Computed values

crystal  space group  method  remark  net moment [μB per formula unit]
F₁₁Np₂U  Ibam, no. 72  r2SCAN+U  -  9.00
MnZn3O4  P-43m  r2SCAN+rVV10  other calculations of this phase find no net moment  5.00
Ba2MgS2F2  I-4m2  r2SCAN  -  0.00
BiPd₃  Pmma, no. 51  r2SCAN  -  0.00
BaCaGaF7  P2/c  r2SCAN  -  0.00
MgNiH2  P4/mmm  r2SCAN  -  0.00
CoFe₂Ni  P4mm, no. 99  PBE  another spin order may be lower  7.85
L10 FePt  P4/mmm, no. 123  SCAN  -  3.49
Cu₂Eu  Imma, no. 74  r2SCAN  -  7.12
CuMnO₄V  Cmcm, no. 63  r2SCAN  -  0.00
Al₂GaIn₃Mn₆  Cm, no. 8  r2SCAN  another spin order may be lower  21.02
Ba₈Co₈O₂₃  Amm2, no. 38  r2SCAN  the magnetic order is undecided  2.20
CoInMn  I4mm, no. 107  PBEsol  another spin order may be lower  4.89
layered perovskite F₄K₂Ni  -  LDA  not the ground state  2.00
LiNaO₄S  I4̄, no. 82  r2SCAN  -  0.00
BaO₄Sb₂  C2/c, no. 15  r2SCAN+rVV10  -  0.00
LaSc2Fe9  R-3m  r2SCAN  -  19.03
FeGeMn₄  C2/m, no. 12  r2SCAN  -  0.00
Ba₂S₆SiV  P3̄m1, no. 164  LDA  another spin order may be lower  0.97
B₆Ni₂₀Sc₃  Fm3̄m, no. 225  PBE  -  0.00
O₂₁PbTa₃Y₈  C2, no. 5  r2SCANh  -  0.00
AlPdPrPt  P6₃mc, no. 186  r2SCAN+SOC  another spin order may be lower  2.35
SrCuCd2F8  Cmmm  PBEsol  another spin order may be lower  1.00
Mg₄NiPt₅  P4/mmm, no. 123  r2SCAN  -  1.34
AgCuF₄Li  I4̄, no. 82  r2SCAN  -  0.00
TiNbB2S2  P3m1  r2SCAN  -  0.00
CsFeNpS₃  Cmcm, no. 63  r2SCAN+rVV10  -  0.00
CrFeBi2  P-3m1  PBEsol  another spin order may be lower  4.58
TaCo  P-6m2  PBEsol  another spin order may be lower  0.88
Fe₈ScZr₃  R3m, no. 160  r2SCAN  -  14.02
AgBaCa₂F₈  P1̄, no. 2  r2SCAN  -  1.00
Na2IrH7  Cmcm  r2SCAN  -  0.00